Calculated properties

With DFT (r2SCAN), we obtain for CaPd3Al5 (space group Cmcm) a spectral width of the indefinite-permittivity range of 0.00 eV and a mean imaginary part of the interband dielectric function from 800 to 2500 nm of 42. Calculations on Y4AgGa3 (space group P4/mmm) with DFT (r2SCAN) yield a spectral width of the indefinite-permittivity range of 0.00 eV and a mean imaginary part of the interband dielectric function from 800 to 2500 nm of 28. With r2SCAN+rVV10, we obtain for Sn4Se3S2 (space group #12) a spectral width of the indefinite-permittivity range of 0.00 eV and a mean imaginary part of the interband dielectric function from 800 to 2500 nm of 16. Calculations on Mg3Rh2Ga4 (space group #12) with DFT (r2SCAN) yield a spectral width of the indefinite-permittivity range of 0.00 eV and a mean imaginary part of the interband dielectric function from 800 to 2500 nm of 21. Calculations on FePt4CuGa2 (space group #123) with DFT (r2SCAN) yield a spectral width of the indefinite-permittivity range of 0.00 eV and a mean imaginary part of the interband dielectric function from 800 to 2500 nm of 21. Calculations on BaPd6Sb4 (space group P-6m2) with DFT (r2SCAN) yield a spectral width of the indefinite-permittivity range of 0.00 eV and a mean imaginary part of the interband dielectric function from 800 to 2500 nm of 41. With DFT (r2SCAN), we obtain for SrAgIn2 (space group #63) a spectral width of the indefinite-permittivity range of 0.00 eV and a mean imaginary part of the interband dielectric function from 800 to 2500 nm of 37. Calculations on Te3Se (space group #12) with r2SCAN+rVV10 yield a spectral width of the indefinite-permittivity range of 0.20 eV and a mean imaginary part of the interband dielectric function from 800 to 2500 nm of 33.